Q: What does GGA-PBE give for lime (calcia) (+2.4% (001) biaxial strain)?
A: The hole mass (harmonic mean over directions) is 0.879 m_e, the energy relative to the unstrained cell is 10.09 meV/atom and the mean in-plane stress, positive in tension is 4.602 GPa.

Task: estimate the GGA-PBEsol result for Hf2ZrTiO8 [Pm] (-0.8% (001) biaxial strain).
Answer: hole mass (harmonic mean over directions) 1.458 m_e, energy relative to the unstrained cell 1.245 meV/atom and mean in-plane stress, positive in tension -2.046 GPa